Calculated properties

- Ba2GeAl (R3m): HSE06 unit cell volume (hexagonal axes) 471.5 Å³, number of formula units Z 3
- Nb3Bi (Pm-3n): SCAN+rVV10 unit cell volume (Z = 2) 150.8 Å³
- V2OCl2 (I4/mmm): r2SCAN unit cell volume 184.7 Å³, number of formula units Z 2
- VFe (P4/mmm): PBEsol unit cell volume 23.14 Å³, number of formula units Z 1, volume per atom 11.57 Å³
- Sc2C3N6 (R-3c): HSE06 unit cell volume (hexagonal axes, 66 atoms) 898.1 Å³
- HfTiNb2N4 (P2/m): PET-OMat-S (machine-learned potential) unit cell volume 86.95 Å³, number of atoms in the cell 8, volume per atom 10.87 Å³
- Ag4CdSn (Amm2): r2SCAN unit cell volume 226.7 Å³, number of atoms in the cell 12
- VCrO2 (R-3m): AM05 (remark: not the ground state) unit cell volume (hexagonal axes, Z = 3) 121.9 Å³